## CuMoO4-III [P-1], Cu 2p core level, reference: copper, in space group 225
r²SCAN results
remark: Divalent Cu's line probably comes out about 2 eV too low, so even the shift's sign may be wrong
initial state part of the shift: -0.69 eV

## fergusonite LaNbO4 [C2/c], La 3d core level, reference: fcc lanthanum, in space group 225
r²SCAN results
initial state part of the shift: -3.59 eV